DFT (r2SCAN) run on Ta2Ru3Rh3 [Pmmm] finished: density of states at the Fermi level with spin-orbit coupling = 0.90 per eV per atom, cohesive energy with SOC = 6.57 eV per atom
DFT (r2SCAN) run on Hf₂BC [#63] finished: density of states at the Fermi level with spin-orbit coupling = 0.28 per eV per atom, cohesive energy with SOC = 7.40 eV per atom
r2SCAN+rVV10 run on Hf3Po2 [I4/mmm] finished: density of states at the Fermi level with spin-orbit coupling = 0.55 per eV per atom
r2SCAN+rVV10 run on mercury zinc selenide Hg₃ZnSe₄ [#121] finished: density of states at the Fermi level with spin-orbit coupling = 0.00 per eV per atom
DFT (r2SCAN) run on Pt2AuB [R3m] finished: density of states at the Fermi level with spin-orbit coupling = 0.27 per eV per atom
DFT (r2SCAN) run on intermetallic Zr₂WZn [#123] finished: density of states at the Fermi level with spin-orbit coupling = 0.85 per eV per atom, cohesive energy with SOC = 5.13 eV per atom
r2SCAN+rVV10 run on Y2Te2Se [Ibam] finished: density of states at the Fermi level with spin-orbit coupling = 0.007 per eV per atom
DFT (r2SCAN) run on strontium uranium plutonium nitride Sr₃U₂PuN₆ [#12] finished: density of states at the Fermi level with spin-orbit coupling = 0.44 per eV per atom